Simulation summary

P63/mmc Zr (0001)/Pnma GeS (100) interface | r2SCAN+rVV10 (remark: this method failed a lab check: work of separation) | work of separation W_sep: 2.91 J m⁻²
Cd (0001) on RuO2 (110) | r2SCAN+rVV10 (remark: this method failed its lab check) | work of separation W_sep: 1.47 J m⁻² | contact angle: 0 deg
P63/mmc Ti3Al(10-10) on Fm-3m ZrN(100) | r2SCAN+rVV10 | work of separation W_sep: 2.63 J m⁻² | minimum interfacial distance: 2.10 Å | contact potential difference: 2.03 eV
P42/mnm IrO2(101) on I-42d CaGeN2(101) | r2SCAN+rVV10 (remark: this method failed a lab check: work of separation) | work of separation W_sep: 2.13 J m⁻²
I41md NbP(101) on P213 CoSi(100) | r2SCAN+rVV10 | work of separation W_sep: 3.15 J m⁻² | minimum interfacial distance: 2.09 Å | contact potential difference: -0.0950 eV
Fm-3m LaSe(100) on I-42d CdSnAs2(100) | r2SCAN+rVV10 (remark: this method failed a lab check: work of separation) | work of separation W_sep: 0.95 J m⁻²
P42/mnm MoO2 (100)/C2/m As2Te3 (100) interface | r2SCAN+rVV10 (remark: this method failed a lab check: work of separation) | work of separation W_sep: 0.331 J m⁻²
Pm-3m LaPd3 (110)/F-43m CuI (110) interface | r2SCAN+rVV10 (remark: this method failed a lab check: work of separation) | work of separation W_sep: 1.51 J m⁻²